DFT results

r2SCAN+rVV10 gives LaBiZnO4 in P21/m a magnetization M of 0.00 Bohr magnetons per atom.